Calculations on the Ni(111)–Li₂CO₃(001) interface with r2SCAN+rVV10 with HSE06 band edges yield an electron barrier of 4.30 eV.
With r2SCAN meta-GGA, we obtain for monoclinic Cr₄PbS₈ (space group C2/m) a magnetic moment of 0.8 μB/atom.
With r2SCAN with HSE06 band edges, we obtain for a native O interstitial in monoclinic silver zinc phosphate (space group P2₁) a transition level above valence band (-1/-2) of 3.01 eV and a transition level below conduction band (-1/-2) of 0.89 eV.
Calculations on CaBiSe2Br (space group C2/m) (+1.5% biaxial strain in the (001) plane) with DD-PBE0 yield a computed smallest direct gap of 2.478 eV.
With r2SCAN+rVV10, we obtain for monoclinic Te₅VY₂ (space group C2/m) a largest atomic moment of 2.10 μB, a magnetisation of 0.00 T and a lead of parallel spins over the best other order of -5 meV per magnetic atom.
With r2SCAN+rVV10, we obtain for monoclinic Br₄CdCsRb (space group P2₁/m) an electron effective mass of 0.43 m_e.
Calculations on cubic Ag₃Se₄V (space group P-43m) (at 300 kelvin) with r2SCAN+rVV10 yield a frequency below which heat is carried (50%) of 17 cm-1 and a frequency below which heat is carried (90%) of 45 cm-1.
With r2SCAN+U, we obtain for triclinic CoCsO₈Se₂ (space group P-1) a formation energy of -1.1 eV/atom.